Computed values

Formula, Symmetry, Case, measured, Functional, Remark, Result
Y2AgAu, Fm-3m, -, -, DFT-r2SCAN, -, mean atomic volume 23.3 Å³ per atom
CsMgI3, P63/mmc, -, -, DFT-r2SCAN, -, wavenumber of the lowest-lying optical phonon at the Brillouin zone centre (negative if imaginary) 19.04 1/cm
ordered Cu3Ga0.75Al0.25, P4/mmm, -, -, DFT-r2SCAN, -, N(E_F) 0.27 per eV per atom
NaGaSi2O6, C2/c, at 300 kelvin, -, DFT-r2SCAN, -, phonon frequency below which 50% of the heat is carried for a grain size of 100 nm 107 1/cm; phonon frequency below which 90% of the heat is carried for a grain size of 100 nm 344 1/cm
KPrF4, Pnma, -, -, DFT-HSE06, 4f levels left out, calculated bandgap 9.42 eV
SrBiCuSe3, P21/m, -, -, r²SCAN+rVV10, -, average on-site force constant of Sr 62 N/m; average on-site force constant of Bi 91 N/m; average on-site force constant of Cu 43 N/m; average on-site force constant of Se 82 N/m
VO(SO4)·6H2O, P-1, -, VOSO4(H2O)6 (stanleyite): density 1.95 g/cm³ (specific gravity), r²SCAN+U+rVV10, -, energy above hull (E_hull) 1 meV/atom; ρ_calc 2.08 g/cc
Y5Mn2Bi, I4/mcm, -, -, DFT-r2SCAN, -, N(E_F) 0.80 per eV per atom